Computed values

crystal, space group, functional, result
N-Nb2O5, -, PET-OMat-S (machine-learned potential), unit-cell volume 1659 Å³; number of formula units Z 16
CsLiMoP2, I-4m2, r²SCAN, volume of the unit cell 243.4 Å³; number of formula units Z 2
LaMgPd2, P4/mmm, r²SCAN, volume of the conventional unit cell 80.90 Å³; number of formula units Z 1
Hf2InTe4, P2/m, r²SCAN, conventional cell volume 237.2 Å³; number of atoms in the cell 7
Cd2CsKPo2S, Cm, HSE, cell volume 531.0 Å³; number of formula units Z 2
ordered PbSe0.25Te0.75, R-3m, GFN1-xTB (tight binding), "cell volume V (hexagonal axes, 24 atoms) 696.7 Å³"
Bi2LaMg, I4/mmm, GGA-PBEsol, unit-cell volume 465.4 Å³; number of formula units Z 4
MgO5SiTe, Pbcn, r2SCAN+rVV10, unit cell volume 932.5 Å³; number of atoms in the cell 64; volume per atom 14.57 Å³
TlMgAlF6, Imma, GGA-PBE, unit cell volume 522.0 Å³; number of atoms in the cell 36; volume per atom 14.50 Å³
NbS8Ta3, Immm, HISS, unit cell volume 477.9 Å³; number of formula units Z 2
Hf2TiC2, Pmmn, r²SCAN, volume of the conventional unit cell (10 atoms) 140.3 Å³
Co5NiRh, Cm, SevenNet-l3i5 (machine-learned potential), unit cell volume (Z = 2) 160.9 Å³